1. sodium platinum selenide NaPt₂Se₃ in R-3m: LDA cell volume V (hexagonal axes) 785.4 Å³, number of formula units Z 6
2. CaMg2Tl4Al2 in C2/m: PBEsol cell volume V (Z = 2) 433.1 Å³